compound  symmetry  system  theory  result
Ca₆Se₃S₂  C2/m  -  PBEsol  lowest optical phonon frequency at Γ (imaginary shown as negative) 106.0 1/cm
Si2N2O  Cmc21  Ta migration by the interstitial mechanism, orthorhombic, charge +2, unpaired electrons: 3  HSE06  ΔEm ([0 0 1] direction) 1.00 eV